r²SCAN predicts that Sr2CuTe2F2 in P-4m2 has a √⟨u_c²⟩ of F at 298 K of 0.151 Å and an rms thermal displacement of F atoms normal to the c axis at 298 K of 0.104 Å.

r²SCAN gives the Ba₅SrAu₅ (001) surface in C2/m (terminated by half a layer of Ba over BaAu) a surface energy γ of 0.5 J/m^2.

WC gives Pb₃SnSe₄ in C2/m (remark: doubtful: the gap is so narrow that the bands may be crossed or inverted) a calculated band gap of 0.0 eV.

r²SCAN gives Sc₂ZrRu₃ in P3̄m1 a shortest Sc–Ru bond length of 2.77 Å and a shortest Zr–Ru bond length of 2.78 Å.